Calculated properties

| formula | symmetry | functional | result |
|---|---|---|---|
| C16H28CuN2O10S4 | P-1 | r²SCAN+rVV10 | m(Cu) 0.41 Bohr magnetons |
| GaNpCl4 | R-3m | r²SCAN+rVV10 | m(Np) 3.69 Bohr magnetons |